1. SnGe3Se4 [Pmn21]: r2SCAN+rVV10 energy above the convex hull 136 meV atom⁻¹, cohesive energy (E_coh) 3.47 eV atom⁻¹, crystal density 4.46 g/cm3, DFT+SOC formation energy -0.161 eV atom⁻¹
2. In4Sn2Bi [I4/mmm], start: r²SCAN: G0W0 from r2SCAN inelastic lifetime τ of 2 eV electrons in the G0W0 approximation 12.1 fs, hot-electron inelastic mean free path at 2 eV calculated with G0W0 12.7 nm, G0W0 quasiparticle lifetime of holes 2 eV below the Fermi level 9.2 fs, inelastic mean free path (IMFP) of 2 eV holes from G₀W₀ 9.3 nm, hot-electron inelastic mean free path at 5 eV calculated with G0W0 2.3 nm
3. Ba3Ga2 intermetallic [C2/c]: r2SCAN bare conduction-electron plasma energy E_p 1.55 eV, minimum unscreened plasma energy over polarizations 1.37 eV, lowest plasmon energy 8.73 eV, −ε_1/ε_2 at 633 nm 0.04, solar energy absorption of an opaque layer 49 %, luminous transmittance of a 10 nm thick film 35 %
4. Ba2GeO4 [P21/c], O vacancy defect, reduced coordinates (0.15, 0.18, 0.14), position 4e: r2SCAN with HSE06 band edges (remark: further charges may be stable) ZPL position for electron capture by a center of charge +2 2.93 eV, structural relaxation energy after a defect of charge +2 captures an electron 2.32 eV, mean energy of the phonons coupled to electron capture by a center of charge +2 16 meV, S (Huang–Rhys, lower bound) for e⁻ capture at q = +2 140.9, classical activation energy for non-radiative electron capture by a centre of charge +2 0.04 eV
5. barium strontium oxide (BaSr3O4) [Cmmm], N substituting for O, 4i site at (0, 0.26, 0), under the growth conditions most favorable for the defect: r2SCAN with HSE06 band edges ΔH_f (E_F = E_VBM + E_g/2) 1.16 eV
6. lithium indium fluoride (LiInF4) [Pbcn], temp. 300 K: r2SCAN v_median of heat carriers along the axis of largest κ 2.0 km/s, median lifetime of the phonons responsible for heat conduction along the easiest heat-flow direction 5.8 ps
7. Y2RuNiZn intermetallic [Imm2], under biaxial strain of -1% in the (001) plane: PBEsol D(E) averaged from about 0.2 eV below to about 0.2 eV above E_F 0.640 states/eV per atom, E(ε) − E(0) 1.760 meV atom⁻¹, average in-plane normal stress (+ tensile, − compressive) -1.667 GPa
8. KBrF2 [R-3m]: r2SCAN absolute value of eQV_zz/h at the bromine nucleus 1125 MHz, highest nuclear quadrupole resonance frequency of bromine 563 MHz, EFG V_zz (F) 19.3 ×10²¹ V/m², asymmetry parameter of the electric field gradient at F 0.00
9. Ac2CuRuO6 [I4/m]: r2SCAN+U ⟨V_Bader⟩(Cu) 8.6 Å3, ⟨V_Bader⟩(Ac) 20.2 Å3, ⟨V_Bader⟩(Ru) 10.2 Å3, ⟨V_Bader⟩(O) 11.7 Å3
10. (Ta2O5)0.562(SiO2)0.438 glass: r2SCAN+rVV10 (remark: a learned potential made the glass) harmonic phonon specific heat at 100 K 0.140 J/g·K, harmonic phonon specific heat at 150 K 0.206 J/g·K, harmonic phonon specific heat at 200 K 0.259 J/g·K, harmonic phonon specific heat at 250 K 0.300 J/g·K, harmonic phonon specific heat at 300 K 0.332 J/g·K, harmonic phonon specific heat at 400 K 0.377 J/g·K
11. rubidium cadmium hydride (Rb3CdH5) [I4/mcm]: r2SCAN distance between the nearest cadmium and hydrogen atoms 1.83 angstrom, distance between the nearest rubidium and hydrogen atoms 2.89 angstrom
12. P4/mmm TiAl(110) on P3121 Te(10-10): r2SCAN+rVV10 with HSE06 band edges (remark: this method failed a lab check: a barrier's change between two metals on one substrate) n-SBH 0.27 eV, p-SBH 0.14 eV
13. PdUSe3 [Pnma]: r2SCAN abs(m_spin) on U (SOC) 1.88 μB, net μ_spin (SOC) 1.89 μB per formula unit
14. LaSbSe [P4/nmm]: r2SCAN+rVV10 interband imaginary permittivity ε″ at 3 eV 7.7, interband imaginary permittivity ε″ at 5 eV 9.6
15. Ba2Te3O10 [C2/m]: r2SCAN conduction-band effective mass along b 0.58 mₑ, electron mass 17° off the [101] direction 0.97 mₑ, effective mass m_n* for electrons 22° away from the c axis 6.2 mₑ
16. Cs2NaCrF6 [R-3m]: r2SCAN+U energy above the convex hull 0.0 meV atom⁻¹, crystal density 4.45 g/cm3
17. AlB3Sb4 [R3m]: PET-MAD-S 1.6 (machine-learned potential) lowest ω_opt(Γ) (< 0 if imaginary) 54.66 cm⁻¹
18. copper mercury nickel fluoride (CuHg2NiF8) [P-1]: r2SCAN+U magnetic moment 0.00 μB per atom
19. Sc3Cu3Zn8 intermetallic [Immm]: r2SCAN Sc 3d PDOS at E_F (states/eV/Sc atom) 1.40, Cu 3d PDOS at E_F (states/eV/Cu atom) 0.13, Zn 3d PDOS at E_F (states/eV/Zn atom) 0.012
20. LiTa3O8(110)/BaZrO3(110) heterostructure: r2SCAN+rVV10 with HSE06 band edges E_v(LiTa3O8) - E_v(BaZrO3) -0.62 eV, E_c(LiTa3O8) - E_c(BaZrO3) -0.40 eV
21. C10H16B2Cl6P2 [Cmc21]: r2SCAN+rVV10 calculated bandgap 4.30 eV
22. OsO4 [I-42m]: r2SCAN+rVV10 shifted to the HSE06 gap refractive index extrapolated to infinite wavelength 2.10, ion-clamped dielectric constant 4.41, 589 nm refractive index 2.18, Δn (long-wavelength limit) 0.009, birefringence Δn at 589 nm 0.010, Abbe coefficient 20
23. Ho2O2S [P-3m1]: r2SCAN vibrational Helmholtz free energy at 50 K 51 meV atom⁻¹, vibrational Helmholtz free energy at 100 K 49 meV atom⁻¹, vibrational Helmholtz free energy at 200 K 37 meV atom⁻¹, vibrational Helmholtz free energy at 298 K 16 meV atom⁻¹, vibrational Helmholtz free energy at 600 K -86 meV atom⁻¹, vibrational Helmholtz free energy at 1000 K -280 meV atom⁻¹
24. Ca2Pd2Al3 intermetallic [C2/m]: r2SCAN interband imaginary permittivity ε″ at 0.5 eV 57, interband imaginary permittivity ε″ at 0.75 eV 42, interband imaginary permittivity ε″ at 1 eV 32, interband imaginary permittivity ε″ at 1.25 eV 21, interband imaginary permittivity ε″ at 1.5 eV 16, interband imaginary permittivity ε″ at 2 eV 12